rhombohedral La₃Ni₇Ga₂ [R3̄m, No. 166] | DFT-r2SCAN | width of hyperbolic range: 0.00 eV | mean interband ε2 from 800 to 2500 nm: 49
tetragonal La₂Pt₄Zn₃Ga [P4̄m2, No. 115] | DFT-r2SCAN | width of hyperbolic range: 0.00 eV | mean interband ε2 from 800 to 2500 nm: 46
hexagonal Ba₂Mg₆Au₃ [P6̄2m, No. 189] | DFT-r2SCAN | width of hyperbolic range: 0.00 eV | mean interband ε2 from 800 to 2500 nm: 45
LaAl3Si2 [P6/mmm] | DFT-r2SCAN | width of hyperbolic range: 0.00 eV | mean interband ε2 from 800 to 2500 nm: 47
tetragonal Ni₅AlSi [P4/mmm, No. 123] | DFT-r2SCAN | width of hyperbolic range: 0.00 eV | mean interband ε2 from 800 to 2500 nm: 46
tetragonal LaAg₂SnGe [I4mm, No. 107] | DFT-r2SCAN | width of hyperbolic range: 0.04 eV | mean interband ε2 from 800 to 2500 nm: 30
orthorhombic CaMg₂Sn₃ [Cmmm, No. 65] | DFT-r2SCAN | width of hyperbolic range: 0.00 eV | mean interband ε2 from 800 to 2500 nm: 33
tetragonal Pt₂MnAl [P4/mmm, No. 123] | DFT-r2SCAN | width of hyperbolic range: 0.00 eV | mean interband ε2 from 800 to 2500 nm: 31
orthorhombic Y₂CoPdAl₄ [Amm2, No. 38] | DFT-r2SCAN | width of hyperbolic range: 0.00 eV | mean interband ε2 from 800 to 2500 nm: 28
orthorhombic Sc₂Ag₃In₃ [Pmmm, No. 47] | DFT-r2SCAN | width of hyperbolic range: 0.00 eV | mean interband ε2 from 800 to 2500 nm: 36
HoPdZn [P-62m] | DFT-r2SCAN | width of hyperbolic range: 0.00 eV | mean interband ε2 from 800 to 2500 nm: 48
orthorhombic ScMg₂Al [Pmmm, No. 47] | DFT-r2SCAN | width of hyperbolic range: 0.00 eV | mean interband ε2 from 800 to 2500 nm: 28
orthorhombic Mg₈Pt₂Ge [Immm, No. 71] | DFT-r2SCAN | width of hyperbolic range: 0.00 eV | mean interband ε2 from 800 to 2500 nm: 35
monoclinic KNi₂P₂ [C2/m, No. 12] | DFT-r2SCAN | width of hyperbolic range: 0.56 eV | mean interband ε2 from 800 to 2500 nm: 8.8
rhombohedral MnNi₄Zn₃ [R3̄m, No. 166] | DFT-r2SCAN | width of hyperbolic range: 0.00 eV | mean interband ε2 from 800 to 2500 nm: 21
YNi3Si2 [P63/mmc] | DFT-r2SCAN | width of hyperbolic range: 0.00 eV | mean interband ε2 from 800 to 2500 nm: 30